orthorhombic GaRuSc [Imma] | PBEsol+DMFT | γel: 5.211 mJ/(mol K²)
tetragonal Ir₂MgMo [P4/mmm] | r²SCAN | lowest ω_opt(Γ) (< 0 if imaginary): 109.4 cm⁻¹ | directionally averaged linear coefficient of thermal expansion (CTE) at room temperature: 9.332 ×10⁻⁶ K⁻¹ | thermodynamic Grüneisen parameter γth at room temperature: 2.212 | constant-pressure heat capacity (Cp) at room temperature: 95.76 J/(mol K) | entropy (298.15 K): 127.12 J/(mol K)
orthorhombic Ag₆ScZr [Pmm2] | r²SCAN | energy above the ground-state hull: 29 meV atom⁻¹ | crystal binding energy relative to isolated atoms: 3.49 eV/atom | DOS at EF: 0.53 per eV per atom | bare electronic specific heat coefficient γ: 10.08 mJ/(mol K²) | crystallographic density Dx: 8.94 g/cm^3
tetragonal O₆Sc₂W [P4₂/mnm] | r²SCAN | phonon entropy Sph(50 K): 8.1 J/(mol K) | phonon entropy Sph(100 K): 33.3 J/(mol K) | phonon entropy Sph(200 K): 99.0 J/(mol K) | phonon entropy Sph(298 K): 159.3 J/(mol K) | phonon entropy Sph(600 K): 292.5 J/(mol K) | phonon entropy Sph(1000 K): 401.4 J/(mol K)
Fe3PtAl4 [P4/mmm] | r²SCAN | energy above the ground-state hull: 74 meV atom⁻¹ | crystal binding energy relative to isolated atoms: 4.69 eV/atom | DOS at EF: 0.42 per eV per atom | bare electronic specific heat coefficient γ: 8.00 mJ/(mol K²) | crystallographic density Dx: 7.63 g/cm^3 | E_form (SOC): -0.428 eV/atom
tetragonal B₂GeMo₅ [I4/mcm] | r²SCAN | energy above the ground-state hull: 27 meV atom⁻¹ | crystal binding energy relative to isolated atoms: 5.87 eV/atom | DOS at EF: 0.60 per eV per atom | bare electronic specific heat coefficient γ: 11.36 mJ/(mol K²) | crystallographic density Dx: 9.27 g/cm^3
tetragonal BaNi₂P₄ | r²SCAN | energy above the ground-state hull: 0.0 meV atom⁻¹ | crystal binding energy relative to isolated atoms: 4.31 eV/atom | DOS at EF: 0.37 per eV per atom | bare electronic specific heat coefficient γ: 6.09 mJ/(mol K²) | crystallographic density Dx: 5.12 g/cm^3
CsAs4O6I [P6/mmm] | r2SCAN+rVV10 | phonon entropy Sph(50 K): 48 J/(mol K) | phonon entropy Sph(100 K): 122 J/(mol K) | phonon entropy Sph(200 K): 239 J/(mol K) | phonon entropy Sph(298 K): 328 J/(mol K) | phonon entropy Sph(600 K): 511 J/(mol K) | phonon entropy Sph(1000 K): 658 J/(mol K)